formula	symmetry	theory	result
SrPd2In2	I4/mmm	r²SCAN	volume of the unit cell (Z = 4) 471.2 Å³
cubic NbCo4Al	F-43m, No. 216	r²SCAN	volume of the unit cell 284.9 Å³; number of formula units Z 4
cubic Li2AuSb	F-43m, No. 216	MACE-MPA-0 (machine-learned potential)	volume of the unit cell (16 atoms) 287.5 Å³; volume per atom 17.97 Å³
Cs3Au2Br	Immm	vdW-DF3-opt1	volume of the unit cell 537.7 Å³; number of atoms in the cell 12
monoclinic SnGeO4	P2/c, No. 13	r²SCAN	volume of the unit cell 125.6 Å³; number of formula units Z 2; volume per atom 10.47 Å³
L12 Ni3Pt	Pm-3m	DFT-LDA	volume of the unit cell 45.37 Å³; number of formula units Z 1
monoclinic KRbSn2SO2	C2/m, No. 12	GGA-PBEsol	volume of the unit cell (Z = 2) 362.5 Å³
tetragonal Pb3Si	P-4m2, No. 115	GGA-PBEsol	volume of the unit cell 140.4 Å³; number of atoms in the cell 4